* Ba₃LaScS₆ (barium lanthanum scandium sulfide) (R-3c): r²SCAN+rVV10 one-dimensional r.m.s. amplitude of vibration of barium atoms at 298 K 0.096 Å, one-dimensional r.m.s. amplitude of vibration of lanthanum atoms at 298 K 0.086 Å, one-dimensional r.m.s. amplitude of vibration of scandium atoms at 298 K 0.085 Å, one-dimensional r.m.s. amplitude of vibration of sulfur atoms at 298 K 0.096 Å
* Ga₂Se₂S (Cc): HSE06 hybrid DFT calculated minimum vertical gap between the valence and conduction bands 2.60 eV, calculated band-gap energy (incl. SOC) 2.58 eV
* Ba₂CdBi₂ intermetallic (Ibam): r²SCAN+rVV10 calculated electronic band gap 0.30 eV
* YBO₂Se (Cmc2₁), substitutional Mg impurity at the Y site (Mg_Y): r²SCAN with HSE06 band edges (remark: further charges may be stable) full width at half maximum of the emission band at 300 K for electron capture at charge 0 0.47 eV
* BaMnS2 (P4/nmm): r²SCAN+rVV10 Mn–S nearest-neighbor distance 2.34 Å, Ba–S nearest-neighbor distance 3.09 Å
* C14H8CuN6O2 (P-1): r²SCAN+rVV10 C–H nearest-neighbor distance 1.08 Å, C–N nearest-neighbor distance 1.16 Å, O–N nearest-neighbor distance 1.27 Å, Cu–N nearest-neighbor distance 2.00 Å
* AuSnAs₂ (gold tin arsenide) (C2/m): r2SCAN meta-GGA cell volume per atom 22.5 A^3/atom
* CaZnPb (P63mc): r2SCAN meta-GGA reflectivity for light of wavelength 450 nm 67 %, reflectivity for light of wavelength 550 nm 69 %, reflectivity for light of wavelength 633 nm 61 %, reflectivity for light of wavelength 650 nm 59 %
* SrIn2O4 (Fd-3m): r2SCAN meta-GGA band center of the strongest IR absorption 338 1/cm, integrated intensity of the strongest infrared absorption band 3142 km/mol, sum of IR intensities 4077 km/mol, ωLO,max 561 1/cm
* DyRu₃B₂ (dysprosium ruthenium boride) (P6/mmm): r2SCAN meta-GGA bulk resistivity times mean free path along the axis where the product is largest 12.9 ×10⁻¹⁶ Ω m²
* Ca₂Ga₂O₅ (calcium gallium oxide) (Pbca): r2SCAN meta-GGA bulk modulus K 86 GPa
* PrRhSi₂ (praseodymium rhodium silicide) (Cmcm): r2SCAN meta-GGA bare conduction-electron plasma energy Ep 4.86 eV, lowest principal unscreened plasma frequency 2.99 eV, energy of the lowest plasmon mode 16.07 eV, absorptance averaged over the solar spectrum in the opaque limit 45 %, visible light transmission (VLT) through a 10 nm film 32 %, width of the hyperbolic frequency range 0.00 eV
* Rb₃K₃PuBr₈ (rubidium potassium plutonium bromide) (R-3m): r²SCAN+U magnetic moment on the plutonium atom 5.61 Bohr magnetons
* MgGa₂As₂ (magnesium gallium arsenide) (R-3m): r2SCAN meta-GGA crystallographic density Dx 4.91 g cm⁻³, formation energy with respect to competing phases 82 meV/atom, cohesive energy Ec 3.05 eV atom⁻¹, N(EF) 0.07 per eV per atom
* R-3c CaCO3(0001) on P63/mmc MoSe2(0001): r²SCAN+rVV10 ideal work of separation 0.244 J/m², closest atomic contact across the interface 2.97 Å, dipole-induced potential shift at the interface 0.188 eV
* TiNb₂Mn intermetallic (I4/mmm): r2SCAN meta-GGA ε1 at 633 nm -0.75, imaginary part of the dielectric function at 633 nm 30